DFT results

When a substitutional C impurity at the O site in orthorhombic BaAgP3O9 (P2_12_12_1, No. 19) (crystallographic site 4a located at 0.08, 0.4, 0.77) is calculated with r²SCAN with HSE06 band edges (remark: further charges may be stable), the transition level above valence band (0/-1) is 1.66 eV, the transition level below conduction band (0/-1) is 3.47 eV, the transition level above valence band (-1/-2) is 3.45 eV and the transition level below conduction band (-1/-2) is 1.68 eV. When a substitutional Ga impurity at the Sn site in half-Heusler HfNiSn is calculated with HSE06, the transition level above valence band (0/-1) is 0.03 eV and the transition level below conduction band (0/-1) is 0.43 eV.